Calculated properties

BaAu2Te2 [I4/mmm] / PET-OMat-S+D3(BJ) (machine-learned potential) / conventional cell volume: 276.7 Å³ / number of atoms in the cell: 10